DFT results

formula; symmetry; functional; lowest optical-branch frequency at the BZ center (negative for an imaginary mode) [cm⁻¹]
WNi2; Immm; r2SCAN meta-GGA; 141.0